Simulation summary

CaRuRh (Cmcm)
functional: DFT-r2SCAN
unit cell volume: 422.4 Å³
number of formula units Z: 8

monoclinic Y5Ta2O12 (C2/m)
functional: SevenNet-l3i5 (machine-learned potential)
unit cell volume (38 atoms): 523.5 Å³

monoclinic Cu3AgCd2Si2O4Te4 (C2)
functional: MACE-MPA-0 (machine-learned potential)
remark: doubtful: it relaxed to a cell whose proportions differ from the given one's by over 8%
unit cell volume (Z = 2): 822.6 Å³

rhombohedral BS (R-3)
functional: DFT-r2SCAN
unit cell volume (hexagonal axes, Z = 24): 691.2 Å³

orthorhombic CsTlNiSe2 (Imm2)
functional: DFT-r2SCAN
unit cell volume (10 atoms): 294.1 Å³

monoclinic YAuLi (Cm)
functional: OFR2
unit cell volume (Z = 4): 240.7 Å³

WTaAs3 (C2/m)
functional: DFT-PBEsol
unit cell volume: 354.7 Å³
number of atoms in the cell: 20

tetragonal Ge (P4_32_12)
functional: DFT-r2SCAN
unit cell volume: 251.2 Å³
number of atoms in the cell: 12

AuGeTe3 (R3m)
functional: r2SCAN+D4
unit cell volume (hexagonal axes, 15 atoms): 388.1 Å³

orthorhombic Rh6Cu3SnSi2 (Immm)
functional: DFT-r2SCAN
unit cell volume: 315.7 Å³
number of formula units Z: 2

triclinic SiTeS (P-1)
functional: r2SCAN+D4
unit cell volume (Z = 4): 356.0 Å³

monoclinic OsPS (P2_1/c)
functional: r2SCAN+rVV10
unit cell volume: 181.0 Å³
number of atoms in the cell: 12

LiFeF4 (Cmmm)
functional: DFT-PBE
remark: not the ground state
unit cell volume: 137.2 Å³
number of formula units Z: 2

cubic VCoSi (F-43m)
functional: DFT (LDA)
unit cell volume (12 atoms): 150.3 Å³

Ca2ZrS2Se2 (I4/mmm)
functional: DFT-PBEsol
unit cell volume: 352.0 Å³
number of atoms in the cell: 14

trigonal TiMoP2 (P-3m1)
functional: optB88-vdW
unit cell volume: 60.29 Å³
number of formula units Z: 1